Calculated properties

orthorhombic Sc$_2$TaVO$_8$ (Amm2); r²SCAN; cell volume V: 328.1 Å³; number of atoms in the cell: 24; volume per atom: 13.67 Å³
Ge3Si3N8 (P-6); PBEsol; unit-cell volume: 159.1 Å³; number of formula units Z: 1
Pd3Au2CoSn2 (Pmm2); PBEsol (remark: not the ground state); unit-cell volume: 128.3 Å³; number of formula units Z: 1; volume per atom: 16.04 Å³
C2H2N2O (Pnma); LDA; volume of the conventional unit cell: 278.3 Å³; number of atoms in the cell: 28